DFT results

| Crystal | Symmetry | System | Method | Remark | Result |
|---|---|---|---|---|---|
| Ba2Mg2Zn | C2/c | - | r2SCAN | - | field gradient Vzz (Ba) -4.29 ×10²¹ V/m²; field gradient's asymmetry (Ba) 0.83; quadrupole coupling size (Ba) 24.5 MHz; highest NQR line (Ba) 13.6 MHz; field gradient Vzz (Mg) -0.74 ×10²¹ V/m²; field gradient's asymmetry (Mg) 0.96 |
| Pt2SbSnSr | P2_1/m, no. 11 | - | r2SCAN | - | mean Bader charge (Sr) 1.46 e; mean Bader charge (Pt) -1.16 e; mean Bader charge (Sn) 0.59 e; mean Bader charge (Sb) 0.27 e |
| Zr2Pd3Cd | P4/mmm | - | r2SCAN | - | shear modulus 29 GPa; Young's modulus 82 GPa |
| Cd3Ga2Te6 | C2, no. 5 | - | r²SCAN+rVV10 | - | theoretical least direct gap 1.14 eV; theoretical band gap with spin-orbit coupling 0.90 eV |
| V2NiAu | P4/mmm | - | r2SCAN | - | mean Bader charge (V) 0.87 e; mean Bader charge (Ni) -0.40 e; mean Bader charge (Au) -1.33 e |
| LaSc | Cmcm, no. 63 | - | r2SCAN | - | resistivity times mean free path along worst axis 101 ×10⁻¹⁶ Ω m² |
| CaMnOS | Cmc21 | - | r2SCAN | - | Neel temperature 244 K; mean field temperature 627 K; Curie Weiss temperature -688 K; magnon bandwidth 64 meV; fastest magnon speed 23 km/s |
| Ti2ZnO | Cmcm | - | LDA | - | density of states within about 0.4 eV of the Fermi level 0.699 states/eV per atom |
| RaCoCm2S5 | I4/mcm, no. 140 | - | r2SCAN | - | theoretical least direct gap 0.70 eV |
| Fm-3m SrO(100) on P42/nmc ZrO2(100), fit 3 | - | - | r²SCAN+rVV10 with HSE06 band edges | - | valence offset (film less substrate) 0.174 eV; conduction offset (film less substrate) -0.744 eV |
| Fe2ZrO5 | Cmcm | - | r²SCAN+U | - | vibrational free energy (50 K) 66 meV/atom; vibrational free energy (100 K) 65 meV/atom; vibrational free energy (200 K) 57 meV/atom; vibrational free energy (298 K) 42 meV/atom; vibrational free energy (600 K) -42 meV/atom; vibrational free energy (1000 K) -209 meV/atom |
| PtRu5Sc6 | Cmmm, no. 65 | - | r2SCAN | - | formation energy -0.7 eV/atom |
| Nb2Se5 | C2/m, no. 12 | - | r²SCAN+rVV10 | the magnetic order is undecided | magnetic moment 0.0 μB/atom |
| Sc4RhAg | F-43m | - | r2SCAN | - | wavelength (dip in reflectance) 430 nm; reflectance (dip in reflectance) 46 % |
| Cs6F16Ni5 | Cmce, no. 64 | - | r²SCAN+U | - | formation energy -2.7 eV/atom |
| Pd4Ti | I4/m, no. 87 | keeping the TiCu4 lattice | HSEsol | - | theoretical band gap 0.0 eV |